Mg₂CuGaS₄ (I4̄2m, No. 121) was studied in PBEsol, where its volume of the conventional unit cell (16 atoms) equals 325.2 Å³.